Simulation summary

We ran r2SCAN with HSE06 band edges on a Lu5Si3 contact to ZnO(000-1) (remark: this method failed its lab check) and found that its hole Schottky barrier is 2.71 eV.
When RhPt in I4_1/amd is calculated with r2SCAN+D3(BJ), the electronic DOS in a window of about ±0.2 eV centered on the Fermi energy is 1.621 states/eV per atom and the mean carrier speed at the Fermi energy is 3.870 10⁵ m/s.
When Ca on Ga's site next to S on N's site in wurtzite GaN in P63mc is calculated with DFT (r2SCAN), the binding energy Eb (positive if bound) for Ca_Ga (q = 0) + S_N (q = +1) ⇌ (Ca_Ga–S_N) (q = +1) is 0.26 eV and the binding energy Eb (positive if bound) for Ca_Ga (q = -1) + S_N (q = +1) ⇌ (Ca_Ga–S_N) (q = 0) is 0.46 eV.
We ran hybrid DFT (HSE06) on the Si_Hf-V_Hf associate in ordered Hf0.5Zr0.5O2 in Pc (an ordered alloy) (remark: Si_Hf–v_Hf(-4) may not be converged; v_Hf can rearrange into a lower defect) and found that its binding energy Eb (positive if bound) for Fermi energy at mid-gap is 1.31 eV.
When Sc2ZrAuCu2Al3 in Amm2 is calculated with PET-OMat-S (machine-learned potential), the enthalpy of formation is -0.52 eV per atom.
When SrCo2Sb2 in I4/mmm is calculated with DFT (r2SCAN), the volume-specific absorption cross-section σ_abs/V of a small sphere in H₂O (400–700 nm) is 21 μm²/μm³ and the volume-specific absorption cross-section σ_abs/V of a small sphere in H₂O (700–1350 nm) is 8.1 μm²/μm³.
We ran MACE-MPA-0 (machine-learned potential) on Pb2ZnSnSe4 in P2/m and found that its bulk modulus is 51 GPa.
When Ba3Pd4In2 in C2/m is calculated with DFT (r2SCAN), the Ba 5d contribution to N(EF) in states per eV per Ba atom is 0.42, the Pd 4d contribution to N(EF) in states per eV per Pd atom is 0.15, the In 5s contribution to N(EF) in states per eV per In atom is 0.068 and the In 5p contribution to N(EF) in states per eV per In atom is 0.57.
We ran DFT (r2SCAN) on chalcopyrite lithium indium ditelluride and found that its enthalpy of formation is -0.78 eV per atom.
We ran hybrid DFT (HSE06) on Pr3BiO6 in R-3 (remark: 4f levels left out) and found that its calculated bandgap is 3.77 eV.
We ran DFT (r2SCAN) on CsIn(SO4)2 in P-3 and found that its formation energy relative to the convex hull is 0.0 meV/atom, its E_coh is 4.42 eV per atom and its ρ is 3.78 g/cm³.
When Sc4Si3GeO14 in R-3m is calculated with r2SCAN0 (remark: doubtful: it includes the strain energy of another functional's geometry), the ΔH_mix relative to Sc2Si2O7 (Fd-3m) and Sc2Ge2O7 (Fd-3m) is 1.494 meV/atom.
We ran DFT (r2SCAN) on CaMnZnH6 in P6_3/mmc and found that its total magnetic moment per atom is 0.00 Bohr magnetons per atom.
We ran r2SCAN+rVV10 on NaVO2(IO3)2·H2O in P2_1 and found that its calculated bandgap is 3.27 eV.
We ran DFT (r2SCAN) on θ-aluminium oxide and found that its enthalpy of formation is -3.29 eV per atom. Experimentally, Al2O3 (ϱ) has a formation enthalpy of -391 kcal/mol (298 K).
We ran DFT-PBEsol on V3NbRu2 in P4/mmm (remark: without LO-TO splitting) and found that its highest-frequency Γ mode without LO–TO splitting is 294 cm-1.